Simulation summary

We ran r2SCAN+rVV10 on tetragonal EuIF (P4/nmm) and found that its electrons per atom (filled shells, F 2p) is 5.5 and its band centre from the valence band top (filled shells, F 2p) is -7.57 eV.

We ran DFT (r2SCAN) on monoclinic Au2ZnBi (P2_1/m) and found that its electrons per atom (filled shells, Bi 6p) is 3.4 and its band centre from the Fermi level (filled shells, Bi 6p) is -3.40 eV.

We ran r2SCAN+U on tetragonal Sr2LaCu3O6 (P4/mmm) and found that its electrons per atom (filled shells, La 5d) is 1.2, its band centre from the valence band top (filled shells, La 5d) is -3.31 eV, its electrons per atom (filled shells, La 4f) is 0.3, its band centre from the valence band top (filled shells, La 4f) is -2.07 eV, its electrons per atom (filled shells, Cu 3d) is 9.3 and its band centre from the valence band top (filled shells, Cu 3d) is -3.26 eV.

When hexagonal EuAuAs (P6_3/mmc) is calculated with DFT (r2SCAN), the electrons per atom (filled shells, Eu 5d) is 1.5, the electrons per atom (filled shells, Eu 4f) is 6.9, the band centre from the Fermi level (filled shells, Eu 4f) is -0.42 eV, the electrons per atom (filled shells, Au 5d) is 9.5, the band centre from the Fermi level (filled shells, Au 5d) is -5.52 eV and the electrons per atom (filled shells, As 4s) is 1.6.